SbBO3 in P21/c, No. 14 | r²SCAN+rVV10 | Pugh's ratio B/G: 1.56 | longitudinal elastic wave velocity (v_l): 3.87 km s⁻¹ | S-wave velocity V_S: 2.27 km s⁻¹ | average elastic wave velocity v_m: 2.52 km s⁻¹ | θ_Debye: 319 K | minimum lattice contribution to the thermal conductivity: 0.85 W/mK
Hf2Ni2Ir2ZnAl in P-4m2, No. 115 | r²SCAN (remark: metallic, and in good metals electrons carry most of the heat) | Pugh's ratio B/G: 4.93 | longitudinal elastic wave velocity (v_l): 4.34 km s⁻¹ | S-wave velocity V_S: 1.73 km s⁻¹ | average elastic wave velocity v_m: 1.96 km s⁻¹ | θ_Debye: 238 K | minimum lattice contribution to the thermal conductivity: 0.72 W/mK
V2Co3Ga in Cmmm, No. 65 | r²SCAN (remark: metallic, and in good metals electrons carry most of the heat) | Pugh's ratio B/G: 1.80 | longitudinal elastic wave velocity (v_l): 6.50 km s⁻¹ | S-wave velocity V_S: 3.68 km s⁻¹ | average elastic wave velocity v_m: 4.09 km s⁻¹ | θ_Debye: 532 K | minimum lattice contribution to the thermal conductivity: 1.5 W/mK
ordered Ba0.5Sr0.5Sn in Cmcm, No. 63 | r²SCAN (remark: metallic, and in good metals electrons carry most of the heat) | Pugh's ratio B/G: 1.44 | longitudinal elastic wave velocity (v_l): 3.48 km s⁻¹ | S-wave velocity V_S: 2.09 km s⁻¹ | average elastic wave velocity v_m: 2.31 km s⁻¹ | θ_Debye: 206 K | minimum lattice contribution to the thermal conductivity: 0.38 W/mK
Y3AgSiS7 in P63 | r²SCAN | Pugh's ratio B/G: 2.05 | longitudinal elastic wave velocity (v_l): 5.33 km s⁻¹ | S-wave velocity V_S: 2.90 km s⁻¹ | average elastic wave velocity v_m: 3.24 km s⁻¹ | θ_Debye: 351 K | minimum lattice contribution to the thermal conductivity: 0.82 W/mK
ScMgCuGa in F-43m | r²SCAN (remark: metallic, and in good metals electrons carry most of the heat) | Pugh's ratio B/G: 1.76 | longitudinal elastic wave velocity (v_l): 5.38 km s⁻¹ | S-wave velocity V_S: 3.06 km s⁻¹ | average elastic wave velocity v_m: 3.40 km s⁻¹ | θ_Debye: 394 K | minimum lattice contribution to the thermal conductivity: 0.97 W/mK
Zr3Mn4Si4 in Immm, No. 71 | r²SCAN (remark: metallic, and in good metals electrons carry most of the heat) | Pugh's ratio B/G: 1.26 | longitudinal elastic wave velocity (v_l): 6.60 km s⁻¹ | S-wave velocity V_S: 4.10 km s⁻¹ | average elastic wave velocity v_m: 4.51 km s⁻¹ | θ_Debye: 538 K | minimum lattice contribution to the thermal conductivity: 1.3 W/mK
lanthanum diphosphide in P21/c, No. 14 | r²SCAN | Pugh's ratio B/G: 1.68 | longitudinal elastic wave velocity (v_l): 5.24 km s⁻¹ | S-wave velocity V_S: 3.02 km s⁻¹ | average elastic wave velocity v_m: 3.35 km s⁻¹ | θ_Debye: 351 K | minimum lattice contribution to the thermal conductivity: 0.78 W/mK